Computed values

Nd2NiGa12 (P4/nbm) / r2SCAN meta-GGA / plasma frequency ω_p: 3.90 eV / rms band velocity at the Fermi level: 6.76 ×10⁵ m/s / figure of merit ρ_0λ: 26.1 ×10⁻¹⁶ Ω m² / lowest free-carrier plasma energy: 2.45 eV / highest plasma frequency ω_p in any direction: 4.45 eV / ρλ product along the best axis: 20.9 ×10⁻¹⁶ Ω m²